Calculated properties

| compound | symmetry | system | method | remark | work function Φ [eV] |
|---|---|---|---|---|---|
| Ru2Zn3Sn2(100) | Pnma | RuZn-terminated, with Zn beneath | r²SCAN | - | 4.60 |
| ZrSn2(001) | Fddd | ZrSn2-terminated, with ZrSn2 beneath | r²SCAN | - | 3.98 |
| TiSeI(10-2) | P21/m | - | r2SCAN+rVV10 | - | 4.99 |
| LiNi3Ga4(0001) | R-3m | without spin polarization | r²SCAN | - | 3.31 |
| Mg4ZrAg(100) | P4/mmm | Mg2Zr-terminated, with Mg2Ag beneath | r²SCAN | - | 3.28 |
| W3Mo4 | I4/mmm | (217) surface | r²SCAN | - | 4.14 |
| MgNi2(331) | Fd-3m | - | r2SCAN+rVV10 | - | 3.98 |
| Zn3RuO4 | I4/mmm | (110) surface | r²SCAN | - | 4.54 |
| NiAuIn4(101) | P4/mmm | film 3.7 angstroms in thickness | HSE12 | - | 3.94 |
| ordered Sr2.5Ca0.5Zn2(101) | P4/mmm | film 11.3 angstroms in thickness | PBEsol | - | 3.02 |
| CoNiSi4(100) | Pmmn | film 5.6 angstroms in thickness | r²SCAN | - | 4.98 |
| Sr4AgZn3(010) | Pmm2 | Sr2Zn2-terminated, with Sr2AgZn beneath | r²SCAN | - | 2.68 |
| ordered Ta3W0.5Mo0.5(100) | I4/mmm | film 11.4 angstroms in thickness | PBEsol | - | 4.79 |
| WMn2Si(110) | Fm-3m | film 8.1 angstroms in thickness | r²SCAN | doubtful | 4.74 |
| HfZrMnRh(100) | P4mm | terminated by a half layer of HfZr, with MnRh beneath | r²SCAN | - | 3.44 |
| Zr5C4O(0001) | R-3m | terminated by a half layer of O, with Zr beneath | r²SCAN | - | 4.02 |
| SrCaCuSi3(010) | Fmmm | CuSi3-terminated, with SrCa beneath | r²SCAN | - | 4.97 |
| YPd(110) | Cmcm | Pd-terminated, with Y beneath | r²SCAN | - | 3.86 |
| CaNiAl9 | P63/mmc | (10-11) surface, ending in Al over Al and 4 Al | r²SCAN | - | 4.17 |
| Ta2CSeTe | - | sheet, 2L, parallel, top-layer Te over bottom-layer C | r2SCAN+rVV10 | doubtful | 5.13 |
| CaMg4Zn(211) | Pmma | - | PBEsol | - | 3.65 |
| LaY2Ni4Zn2(20-1) | C2/m | Y-terminated, with Ni beneath | r²SCAN | - | 2.88 |
| A15 Mo3Ge(110) | - | Ge-terminated, with Mo beneath | r²SCAN | - | 4.64 |
| Pr3TiSb5(0001) | P63/mcm | TiSb2-terminated, with Pr3Sb3 beneath | r2SCAN+rVV10 | - | 4.08 |
| Ca2Mg7(10-11) | R-3m | - | r²SCAN | - | 3.24 |
| ScZnIn2(001) | Cmcm | film 7.4 angstroms in thickness | HSE06 | - | 3.90 |
| Na3As-type Na3P(10-10) | - | film 8.5 angstroms in thickness | r²SCAN | - | 3.02 |
| Sr2TiTaO6(111) | Fm-3m | - | r2SCAN+rVV10 | - | 3.23 |
| W2MnB4(001) | Immm | - | PBEsol | - | 5.03 |
| Ta6Co16Si7 G phase(111) | - | terminated by 3 Ta, with 3 Co beneath | r²SCAN | - | 4.65 |
| MnGaSe3(102) | Pnma | Se-terminated, with Se beneath | r²SCAN | - | 5.29 |
| MgPt5As(100) | P4/mmm | terminated by a half layer of MgPt2, with Pt3As beneath | r²SCAN | - | 4.80 |